Computed values

compound & symmetry & functional & strongest infrared line wavenumber [1/cm] & intensity of the strongest infrared line [km/mol] & combined IR intensity of all vibrational modes [km/mol] & highest LO frequency of the IR-active modes [1/cm] \\
\hline
CaSn(SO₄)₃ & No. 161 & r2SCAN meta-GGA & 966 & 2577 & 12473 & 1325 \\